DFT results

r²SCAN predicts that SrNbSi2O7 [C2] has a volume of 12.6 Å³ per atom. r²SCAN gives Ni2Rh3Pt4 [C2/m] a bulk modulus of 240 GPa. rev-vdW-DF2 gives an atomically thin sheet of Pt2S3Se [P21/m] (1L) a cleavage energy of 0.35 J/m². r²SCAN gives Pt5InSi [P4/mmm] a reflectance (450 nm) of 60 %, a reflectance (550 nm) of 59 %, a reflectance (633 nm) of 59 % and a reflectance (650 nm) of 59 %. rVV10 gives CI3F3Ge [C2/m] a volume of 28.6 Å³ per atom. r²SCAN predicts that Y2Ni2Sn [Immm] has an electron phonon coupling lambda of 0.41, a three lowest branches share of lambda of 42 %, a superconducting temperature of 0.26 K, a superconducting temperature anisotropic of 0.39 K, a superconducting temperature by McMillan's formula of 0.30 K and a superconducting temperature by Allen and Dynes formula of 0.31 K. r²SCAN predicts that Ga at the Sn position (next to 4 Si) in SiSn [Cm] (doped with 25% gallium) has a lattice constant a of 14.16 Å, a lattice constant b of 4.041 Å, a lattice constant c of 7.206 Å, a mean distance from the doped site to its 4 nearest neighbours of 2.471 Å and a change in volume per atom of -6.253 %. r²SCAN predicts that TaRuRhIn [F-43m] has a mean Bader charge (Ta) of 1.38 e, a mean Bader charge (Ru) of -0.93 e, a mean Bader charge (Rh) of -0.94 e and a mean Bader charge (In) of 0.49 e.